PBEsol run on C11b HfPd2 finished: lowest optical phonon frequency at Γ (imaginary shown as negative) = 136.3 cm^-1, coefficient of linear expansion at 300 K averaged over the three principal axes = 9.925 10⁻⁶/K, basal-plane linear expansion coefficient α_⊥ at 300 K = 9.210 10⁻⁶/K, linear thermal expansivity along c at 300 K = 11.36 10⁻⁶/K, Grüneisen γ(300 K) = 2.166, heat capacity at 300 K under constant pressure = 75.15 J/(mol K)